Simulation summary

Compound & Space group & Method & Remark & Result \\
\hline
Ce2Zn17 & R-3m & GGA-PBEsol & - & cell volume (hexagonal axes) 886.9 Å³; number of formula units Z 3 \\
Y2NiGe3 & Pmm2 & r2SCAN meta-GGA & - & cell volume 118.3 Å³; number of formula units Z 1 \\
BaPtSb & P-6m2 & r2SCAN meta-GGA & - & cell volume 89.55 Å³; number of atoms in the cell 3; volume per atom 29.85 Å³ \\
rock-salt CdTe & - & PET-MAD-S 1.6 (machine-learned potential) & - & cell volume 225.8 Å³; number of formula units Z 4 \\
TiMo3 & R-3m & EAM (force field) & - & cell volume (hexagonal axes, 12 atoms) 192.1 Å³; volume per atom 16.01 Å³ \\
MnCo2InN & P4/mmm & GGA-PBEsol & doubtful & cell volume (Z = 1) 54.67 Å³; volume per atom 10.93 Å³ \\
Pb2OF2 & P42/nmc & SevenNet-l3i5 (machine-learned potential) & - & cell volume (20 atoms) 414.9 Å³ \\
rock-salt YSe & Fm-3m & PW91 & - & cell volume 191.1 Å³; number of atoms in the cell 8 \\
beta-CuBr & P63mc & GFN1-xTB (tight binding) & - & cell volume 98.12 Å³; number of atoms in the cell 4 \\
ScAgAl & P-6m2 & HSE06 hybrid DFT & - & cell volume 56.91 Å³; number of atoms in the cell 3 \\
Hf2AlC & C2/m & BEEF-vdW & - & cell volume 133.1 Å³; number of formula units Z 2; volume per atom 16.64 Å³ \\
BiCuW2O8 & P2/c & HSEsol & - & cell volume (24 atoms) 300.7 Å³ \\
ZnHf4InC2 & P-6m2 & GGA-PBEsol & - & cell volume (8 atoms) 132.8 Å³ \\
Ni5Ga2SiB2 & P4/mbm & r2SCAN meta-GGA & - & cell volume (20 atoms) 205.6 Å³ \\
MgB2SeS3 & Cm & HSE06 hybrid DFT & - & cell volume 255.9 Å³; number of formula units Z 2 \\
CeCo2Ga2 & I4/mmm & GGA-PBEsol & - & cell volume (Z = 2) 158.6 Å³; volume per atom 15.86 Å³ \\